First-principles data

compound	space group	theory	r2SCAN gap without SOC [eV]
LiZr(CO₃)(PO₄)	#4	r2SCAN meta-GGA	5.01
TlH₅P₂O₈	#15	r2SCAN meta-GGA	5.77